Crystal & Space group & System & Method & Surface energy [J/m2] \\
\hline
orthorhombic Sc$_2$Sn$_2$O$_7$ & Pmmn & (021) face & r2SCAN+rVV10 & 1.04 \\
monoclinic LiCaMgSiN$_3$ & C2/m & (11$\bar{2}$) face & r2SCAN & 1.23 \\
La2Ti2O7 & C2/m & (110) surface, 17.3 Å film & r2SCAN & 0.85 \\
Fr2PdH6 & Fm-3m & (110) surface, 12.8 Å film & PET-MAD-S 1.6 (machine-learned potential) & 0.16 \\
cubic antiperovskite AuCa$_{3}$N & - & (211) surface plane & r2SCAN & 0.84 \\
tetragonal MgSc$_5$Ni$_4$ & P4/mmm & (110) face, slab thickness = 8.9 Å & r2SCAN & 1.32 \\
trigonal Fe$_2$Pd$_3$CuAl$_6$ & P$\bar{3}$m1 & (01$\bar{1}$3) face & PBEsol & 1.81 \\
rhombohedral BPH$_6$ & R3 & (21$\bar{3}$1) face & r2SCAN+rVV10 & 0.21 \\